LaPdSb3 (space group Pbcm, #57); r²SCAN+rVV10; interband ε2 (3 eV): 13; interband ε2 (5 eV): 8.4
Y3NbN4 (space group Cmmm, #65); DFT-r2SCAN; interband ε2 (3 eV): 3.9; interband ε2 (5 eV): 4.5
YNiZn (space group Pmma, #51); DFT-r2SCAN; interband ε2 (0.5 eV): 94; interband ε2 (0.75 eV): 67; interband ε2 (1 eV): 39; interband ε2 (1.25 eV): 25; interband ε2 (1.5 eV): 22; interband ε2 (2 eV): 17
LaNiCu2Al4 (space group R-3m, #166); DFT-r2SCAN; interband ε2 (0.5 eV): 72; interband ε2 (0.75 eV): 44; interband ε2 (1 eV): 24; interband ε2 (1.25 eV): 15; interband ε2 (1.5 eV): 15; interband ε2 (2 eV): 18
YbAc2Mg (space group Fm-3m, #225); DFT-r2SCAN; interband ε2 (0.5 eV): 51; interband ε2 (0.75 eV): 44; interband ε2 (1 eV): 32; interband ε2 (1.25 eV): 32; interband ε2 (1.5 eV): 21; interband ε2 (2 eV): 21
ordered La2BiSb0.5P0.5 (space group P2/m, #10); r²SCAN+rVV10; interband ε2 (0.5 eV): 7.4; interband ε2 (0.75 eV): 13; interband ε2 (1 eV): 12; interband ε2 (1.25 eV): 12; interband ε2 (1.5 eV): 11; interband ε2 (2 eV): 7.4
BaPt2Au4 (space group I4/mmm, #139); DFT-r2SCAN; interband ε2 (0.5 eV): 24; interband ε2 (0.75 eV): 34; interband ε2 (1 eV): 36; interband ε2 (1.25 eV): 31; interband ε2 (1.5 eV): 25; interband ε2 (2 eV): 17
CsCl-type ThAs; DFT-r2SCAN; interband ε2 (0.5 eV): 7.0; interband ε2 (0.75 eV): 9.2; interband ε2 (1 eV): 12; interband ε2 (1.25 eV): 14; interband ε2 (1.5 eV): 14; interband ε2 (2 eV): 7.7
Sc3Pd2PtIn3 (space group P-62m); DFT-r2SCAN; interband ε2 (3 eV): 13; interband ε2 (5 eV): 8.8
HoAlGe (space group Cmcm, #63); DFT-r2SCAN; interband ε2 (3 eV): 19; interband ε2 (5 eV): 10
Sc4Pd2Pt3 (space group C2/m, #12); DFT-r2SCAN; interband ε2 (3 eV): 11; interband ε2 (5 eV): 12
Ta2Nb3 (space group C2/m); DFT-r2SCAN; interband ε2 (0.5 eV): 91; interband ε2 (0.75 eV): 24; interband ε2 (1 eV): 13; interband ε2 (1.25 eV): 12; interband ε2 (1.5 eV): 11; interband ε2 (2 eV): 12